Calculated properties

Task: estimate the r²SCAN+D3(BJ) result for Ga6In2Te3Se5 (space group P3m1, #156).
Answer: unit cell volume 447.4 Å³, number of formula units Z 1 and volume per atom 27.96 Å³

Q: What does EAM (force field) give for AlZr4 (space group I4/m, #87)?
A: The unit-cell volume is 225.7 Å³ and the number of formula units Z is 2.

Task: estimate the r²SCAN result for ScRbAs2O7 (space group P21/c, #14).
Answer: volume of the unit cell (44 atoms) 706.2 Å³

Task: estimate the r²SCAN+rVV10 result for TlYO8N2 (space group P2/c, #13).
Answer: volume of the conventional unit cell (24 atoms) 277.4 Å³

Task: estimate the r²SCAN+rVV10 result for SnSc2O5 (space group Cmc21, #36).
Answer: unit cell volume (Z = 4) 374.4 Å³ and volume per atom 11.70 Å³

Task: estimate the r²SCAN+rVV10 result for RbTlI6 (space group Pmn21).
Answer: volume of the unit cell (16 atoms) 657.1 Å³

Task: estimate the r²SCAN result for Hf3GeC2 (space group P63/mmc).
Answer: unit cell volume (Z = 2) 176.9 Å³ and volume per atom 14.74 Å³

Q: What does r²SCAN give for GaMg2BiO6 (space group R3, #146)?
A: The volume of the conventional unit cell (hexagonal axes) is 328.2 Å³, the number of atoms in the cell is 30 and the volume per atom is 10.94 Å³.

Task: estimate the rVV10 result for Bi3SbSSeTe4 (space group Cm, #8).
Answer: unit cell volume (20 atoms) 657.4 Å³

Task: estimate the HSE result for CuNi3Ca2Ge2 (space group P3m1, #156).
Answer: volume of the conventional unit cell 142.3 Å³ and number of atoms in the cell 8

Task: estimate the MACE-MPA-0 (machine-learned potential) result for diamond cubic Si.
Answer: conventional cell volume (8 atoms) 163.4 Å³ and volume per atom 20.43 Å³

Q: What does r²SCAN give for InNi2Mg2 (space group P4/mbm, #127)?
A: The cell volume is 163.9 Å³ and the number of formula units Z is 2.

Task: estimate the GGA-PBEsol result for AgLa3O6 (space group P2/m, #10).
Answer: cell volume V (10 atoms) 150.8 Å³ and volume per atom 15.08 Å³

Q: What does GGA-PBEsol give for InZr4C2S (space group P-6m2, #187)?
A: The cell volume is 131.8 Å³ and the number of atoms in the cell is 8.

Q: What does r²SCAN give for CoCuGa2 (space group Fm-3m)?
A: The conventional cell volume is 197.8 Å³ and the number of atoms in the cell is 16.

Task: estimate the HSE result for RhCo2Y2Si (space group C2/m, #12).
Answer: cell volume V 188.4 Å³ and number of atoms in the cell 12

Q: What does r²SCAN+D3(BJ)-ATM give for SrO (space group P63mc, #186)?
A: The conventional cell volume (8 atoms) is 172.2 Å³.

Task: estimate the MS2 result for Rh2SrB2N (space group I4/mmm, #139).
Answer: unit cell volume 149.6 Å³ and number of formula units Z 2

Task: estimate the r²SCAN result for Mg2HgAs2 (space group Ibca).
Answer: conventional cell volume 1952 Å³ and number of atoms in the cell 80

Task: estimate the rev-vdW-DF2 result for TaTe2 (space group P-6m2, #187).
Answer: cell volume 318.8 Å³ and number of atoms in the cell 12

Task: estimate the r²SCAN result for HZnOF (space group Pnma, #62).
Answer: volume of the conventional unit cell (Z = 4) 149.3 Å³

Task: estimate the GGA-PBEsol result for HfTi2GeO8 (space group Cmmm).
Answer: unit cell volume 255.3 Å³, number of formula units Z 2 and volume per atom 10.64 Å³

Q: What does r²SCAN+rVV10 give for AlLi2B2 (space group R-3m, #166)?
A: The conventional cell volume (hexagonal axes) is 184.9 Å³ and the number of formula units Z is 3.

Task: estimate the HSE result for Au4InSn2Sb (space group I4/mmm).
Answer: volume of the unit cell 369.6 Å³ and number of atoms in the cell 16